Simulation summary

MACE-MPA-0 (machine-learned potential) run on Ga6InP7 [Imm2] finished: cell volume (Z = 2) = 607.2 Å³, volume per atom = 21.69 Å³
r²SCAN+U+rVV10 run on Li3Mn2FeO6 [C2/m] finished: volume of the conventional unit cell = 216.2 Å³, number of formula units Z = 2
DFT (PBEsol) run on Sn2CdMgO6 [Pmn21] finished: cell volume = 232.4 Å³, number of formula units Z = 2
N12 run on Sc4BSb2 [I4/mmm] finished: cell volume V = 291.1 Å³, number of formula units Z = 2, volume per atom = 20.80 Å³
MACE-MPA-0 (machine-learned potential) run on La2RuAlO6 [P4/mmm] finished: conventional cell volume = 118.9 Å³, number of atoms in the cell = 10
DFT (LDA) run on ZnSn2PbSe2S2 [Cm] finished: unit cell volume (16 atoms) = 396.0 Å³
DFT (r2SCAN) run on OsMn5 [P1] finished: unit cell volume (6 atoms) = 66.66 Å³
r²SCAN+rVV10 run on Ba2MgS2Cl2 [I4/mmm] finished: conventional cell volume (Z = 2) = 383.9 Å³
MACE-MPA-0 (machine-learned potential) run on ZnMgSiGeO6 [Cm] finished: unit cell volume = 182.0 Å³, number of formula units Z = 2
DFT (r2SCAN) run on Ni4ZrMg [F-43m] finished: unit cell volume (24 atoms) = 314.8 Å³, volume per atom = 13.12 Å³
MS1 run on NbTa [Pmm2] finished: unit cell volume = 141.6 Å³, number of formula units Z = 4
r²SCAN+rVV10 run on shandite-type Tl2Ni3S2 finished: unit-cell volume (hexagonal axes) = 355.9 Å³, number of atoms in the cell = 21
DFT (r2SCAN) run on AlBiPAs [R3m] finished: cell volume (hexagonal axes, 24 atoms) = 655.5 Å³, volume per atom = 27.31 Å³
r²SCAN+D3(BJ) run on AlSCl [P-1] finished: unit-cell volume (6 atoms) = 142.5 Å³
DFT (r2SCAN) run on KCsAs3 [Fmmm] finished: unit cell volume = 1456 Å³, number of formula units Z = 8
DFT (PBEsol) run on ZnInSn [F-43m] finished: volume of the conventional unit cell = 284.0 Å³, number of atoms in the cell = 12, volume per atom = 23.67 Å³
DFT (PBE) run on Mg4ZrHfO8 [C2/m] finished: unit cell volume (28 atoms) = 340.8 Å³, volume per atom = 12.17 Å³
DFT (r2SCAN) run on Ga3Ti2Zr4C3 [C2/c] finished: conventional cell volume (48 atoms) = 754.1 Å³
r²SCAN+rVV10 run on C6H6ClN3 [P21/c] finished: volume of the conventional unit cell (64 atoms) = 671.4 Å³
DFT (PBEsol) run on Cu2PtCo3 [Amm2] finished: unit cell volume = 139.6 Å³, number of formula units Z = 2
MACE-MPA-0 (machine-learned potential) run on Al2BiYO6 [R32] finished: unit-cell volume (hexagonal axes, 30 atoms) = 325.3 Å³
PET-MAD-S 1.6 (machine-learned potential) run on BiTi2Ta2Sb [I4mm] finished: conventional cell volume = 249.8 Å³, number of atoms in the cell = 12
DFT (r2SCAN) run on ZnTlF3 [Pm-3m] finished: unit-cell volume = 70.00 Å³, number of atoms in the cell = 5, volume per atom = 14.00 Å³
MACE-MPA-0 (machine-learned potential) run on Hf2YKSe6 [Amm2] finished: cell volume (20 atoms) = 578.3 Å³, volume per atom = 28.91 Å³
hybrid DFT (HSE06) run on CuRh8 [I4/mmm] finished: unit cell volume = 241.7 Å³, number of atoms in the cell = 18, volume per atom = 13.43 Å³
HISS run on ZrMnAu2Se4 [Fmm2] finished: volume of the unit cell = 852.0 Å³, number of atoms in the cell = 32
mBEEF run on NiCu2Ti5 [I4/mmm] finished: volume of the conventional unit cell = 231.0 Å³, number of atoms in the cell = 16, volume per atom = 14.44 Å³
SevenNet-l3i5 (machine-learned potential) run on Ti2HfSr3O9 [P4/mmm] finished: unit cell volume (15 atoms) = 194.6 Å³
DFT (PBE) run on Al2NP [P3m1] finished: volume of the unit cell = 122.3 Å³, number of atoms in the cell = 8, volume per atom = 15.29 Å³
hybrid DFT (HSE06) run on NbB [Pnma] finished: cell volume V = 90.26 Å³, number of formula units Z = 4
r²SCAN+rVV10 run on AlZn2O2N [Cmc21] finished: unit-cell volume (Z = 4) = 269.0 Å³, volume per atom = 11.21 Å³
DFT (PBEsol) run on CoMn2NbO6 [P1] finished: unit cell volume = 104.4 Å³, number of atoms in the cell = 10